1. Cd3Zn3S2Se4 in P3m1: rev-vdW-DF2 unit cell volume 302.0 Å³, number of atoms in the cell 12
2. AgCaCuIn in F4̄3m: HSE06 unit-cell volume 329.9 Å³, number of formula units Z 4
3. Ag2CdSiSe4 in I-4: PBE+D3(BJ) volume of the unit cell (Z = 2) 408.4 Å³, volume per atom 25.53 Å³
4. BW₄ in C2/m: r2SCAN volume of the conventional unit cell 278.4 Å³, number of formula units Z 4
5. BaMn2Sb2 in I4/mmm: PBEsol (remark: not the ground state) unit-cell volume (Z = 2) 247.1 Å³, volume per atom 24.71 Å³
6. Ba₃P₄Zn₂ in C2/m: r2SCAN unit cell volume (Z = 2) 466.4 Å³
7. Al₄Co₅Ga in P4/mmm: r2SCAN volume of the unit cell 114.4 Å³, number of formula units Z 1, volume per atom 11.44 Å³
8. BaRh₄Sb₁₂ in Im3̄: r2SCAN+rVV10 unit cell volume (34 atoms) 824.5 Å³
9. copper(I) oxide in R3̄m: PET-OMAD-S (machine-learned potential) cell volume (hexagonal axes, Z = 6) 383.7 Å³
10. AlN₄Sc₃ in P2/m: PBEsol unit cell volume 168.9 Å³, number of formula units Z 2, volume per atom 10.55 Å³
11. perovskite potassium copper fluoride in I4/mcm: optB88-vdW conventional cell volume 268.8 Å³, number of formula units Z 4
12. FIn₂ in P3̄m1: PBE volume of the conventional unit cell (3 atoms) 65.69 Å³
13. Mo₃S₁₀V₂ in Cmcm: r2SCAN+rVV10 cell volume V (Z = 4) 1066 Å³
14. Sc3MgC4 in Immm: r2SCAN unit cell volume (Z = 2) 193.6 Å³
15. Li₄N₄NbY in P2/m: PBEsol volume of the conventional unit cell (10 atoms) 101.0 Å³, volume per atom 10.10 Å³
16. CSeTa₂Te in P3m1: r2SCAN+D3(BJ) conventional cell volume (Z = 1) 91.44 Å³